According to r2SCAN+rVV10 with HSE06 band edges, a P vacancy in As3 P1 Sn2 Zn2 (C2) (growth conditions most conducive to defect formation) (remark: further charges may be stable) has an E_form at the VBM (q = +1) of 1.48 eV, an E_form at the VBM (q = 0) of 1.38 eV, an E_form at the VBM (q = -1) of 1.94 eV, an E_form at the VBM (q = -2) of 3.52 eV and an E_form at the VBM (q = -3) of 4.83 eV.

At the r²SCAN level, Al1 Ga2 Mg1 Pd4 (R3̄m) shows an absolute value of the nuclear quadrupole coupling constant of gallium of 5.05 MHz, a highest Ga NQR frequency of 2.53 MHz, an Al-site Vzz of -0.54 ×10²¹ V/m², an EFG asymmetry parameter η at the Al site of 0.00, an absolute value of the nuclear quadrupole coupling constant of aluminum of 1.91 MHz and a highest Al NQR frequency of 0.572 MHz.